First-principles data

Formula	Symmetry	Method	Result
MgFeV(P2O7)2	P1	r2SCAN+U	largest magnetic moment from the spin density integrated over an atomic sphere 4.01 μ_B
yttrium cobalt carbide (Y2CoC)	Immm, orthorhombic	r2SCAN+rVV10	largest magnetic moment from the spin density integrated over an atomic sphere 1.10 μ_B
V2MoTe5Se	Cm, monoclinic	r2SCAN+rVV10	largest magnetic moment from the spin density integrated over an atomic sphere 1.28 μ_B; stabilization energy of the best altermagnetic state over the best competing magnetic state -119 meV per magnetic atom
silver cadmium ruthenium oxide (Ag3Cd2RuO6)	C2/m, monoclinic	r2SCAN	largest magnetic moment from the spin density integrated over an atomic sphere 1.59 μ_B